Simulation summary

A neutral Pd-on-As antisite in BaLaPd2As2 (space group P-3m1) (24-atom cell) was studied in r2SCAN, where its average displacement of first-nearest-neighbor atoms away from the defect site equals 0.112 angstrom and its largest displacement magnitude among host-lattice atoms equals 0.113 angstrom.